Computed values

compound	space group	method	result
NiAuFe	I4mm	r2SCAN	conventional cell volume 81.00 Å³; number of formula units Z 2
AuAg$_5$	P4/mmm	r2SCAN	conventional cell volume 103.9 Å³; number of atoms in the cell 6; volume per atom 17.32 Å³
Ge$_2$Mg$_2$SeS$_2$Te	Cm	r2SCAN	conventional cell volume 353.8 Å³; number of formula units Z 2; volume per atom 22.12 Å³
fcc Ba	-	WC	conventional cell volume (4 atoms) 200.5 Å³
Au$_2$Mg$_4$Ca	P4$_2$/mnm	r2SCAN	conventional cell volume (14 atoms) 306.9 Å³
TiVC	Pmn21	LDA	conventional cell volume (Z = 2) 69.22 Å³
Pd16BeBi7	P-1	PBEsol	conventional cell volume (24 atoms) 421.4 Å³
Mo$_2$TaS$_6$	Cm	r2SCAN+D3(BJ)	conventional cell volume (18 atoms) 327.9 Å³
Pa4Sb3	I-43d	r2SCAN	conventional cell volume 793.2 Å³; number of formula units Z 4
ZnCd$_2$CaTe$_4$	I-4	LDA	conventional cell volume (Z = 2) 535.1 Å³; volume per atom 33.45 Å³
ZnMgSe$_2$	P-6m2	PBEsol	conventional cell volume (4 atoms) 92.76 Å³
LiPAsN	I2$_1$2$_1$2$_1$	PET-OMat-S (machine-learned potential)	conventional cell volume 230.6 Å³; number of formula units Z 4
VZr$_2$HfN$_4$	Pmmm	SevenNet-l3i5 (machine-learned potential)	conventional cell volume (Z = 1) 91.39 Å³; volume per atom 11.42 Å³
InYBa$_2$Te$_5$	Cmc2$_1$	HSE06+D3	conventional cell volume 1230 Å³; number of atoms in the cell 36; volume per atom 34.18 Å³
AlInSe$_3$	R-3	PBEsol	conventional cell volume (hexagonal axes, 30 atoms) 684.3 Å³; volume per atom 22.81 Å³
Cd3Hg3S4Se2	P1	Stillinger-Weber (force field)	conventional cell volume (Z = 1) 311.0 Å³; volume per atom 25.92 Å³
BeGaAlSe4	I-4	BEEF-vdW	conventional cell volume (Z = 2) 325.3 Å³
AuPAsBr	R3m	PET-OMAD-S+D3(BJ) (machine-learned potential)	conventional cell volume (hexagonal axes, 12 atoms) 271.2 Å³
In$_2$AgAsSe$_2$	I-4m2	r2SCAN+rVV10	conventional cell volume (12 atoms) 333.6 Å³
Al$_4$Ga$_2$In$_3$ScN$_{10}$	C2	r2SCAN	conventional cell volume 496.9 Å³; number of formula units Z 2; volume per atom 12.42 Å³
LiCs$_2$SbBr$_6$	Amm2	PBE	conventional cell volume (Z = 2) 759.1 Å³; volume per atom 37.95 Å³
ZrGe$_2$SiO$_8$	P3	SevenNet-0 (machine-learned potential)	conventional cell volume 242.2 Å³; number of atoms in the cell 12
ZnCdCl$_4$	P2$_1$/m	r2SCAN+rVV10	conventional cell volume 289.4 Å³; number of atoms in the cell 12
AlMgBa	I4/mmm	PET-OMAD-S (machine-learned potential)	conventional cell volume 369.6 Å³; number of formula units Z 4; volume per atom 30.80 Å³
galena (PbS)	Fm-3m	r2SCAN	conventional cell volume (Z = 4) 213.3 Å³
Sn2PtS4Se2	Cm	rev-vdW-DF2	conventional cell volume 406.0 Å³; number of formula units Z 2
ZrAl$_2$SrO$_6$	R32	HSE06	conventional cell volume (hexagonal axes, Z = 3) 305.0 Å³
fcc Co	-	r2SCAN	conventional cell volume 43.23 Å³; number of atoms in the cell 4
Ca2N	R-3m	RPBE	conventional cell volume (hexagonal axes) 225.2 Å³; number of formula units Z 3
InCo$_4$Ti$_3$	P4/mmm	r2SCAN	conventional cell volume 109.4 Å³; number of atoms in the cell 8
AgTa	Pm-3m	PET-OMat-S (machine-learned potential)	conventional cell volume (2 atoms) 35.70 Å³
AgCoLa$_2$Mg	P4/mmm	mBEEF	conventional cell volume (5 atoms) 131.1 Å³